Crystal & Space group & Method & Remark & Result \\
\hline
CdI2-type silicon disulfide & - & vdW-DF-cx & - & conventional cell volume 54.15 Å³; number of atoms in the cell 3 \\
sodium metasilicate & #36 & PBE & - & unit-cell volume 319.0 Å³; number of formula units Z 4 \\
Mn3SiTa2 & #194 & r²SCAN & doubtful & conventional cell volume (Z = 2) 159.7 Å³ \\
O5PtSn3 & #10 & r2SCAN+rVV10 & - & unit cell volume 938.9 Å³; number of atoms in the cell 72 \\
Au2B2SSe3 & #5 & r²SCAN & - & unit cell volume 289.9 Å³; number of atoms in the cell 16; volume per atom 18.12 Å³ \\
C2Ge2Si3Sn & #156 & PET-OMat-S (machine-learned potential) & - & unit cell volume 138.7 Å³; number of formula units Z 1; volume per atom 17.34 Å³ \\
Co4O7S & #119 & PBE+U & - & unit cell volume (Z = 2) 275.3 Å³ \\
Fe6SiZn & #123 & PBEsol & - & volume of the conventional unit cell 87.88 Å³; number of atoms in the cell 8 \\